First-principles data

Crystal & Space group & Functional & CIE L* & Color coordinate a* & CIELAB b* (+ yellow, − blue) & Metric chroma C*_ab \\
\hline
BiScSbO6 & P-31c, trigonal & DFT (r2SCAN) & 51 & -10 & 6 & 12 \\